Task: estimate the AM05 result for Sc2Zr6SO [Fm-3m].
Answer: unit cell volume 814.1 Å³ and number of formula units Z 4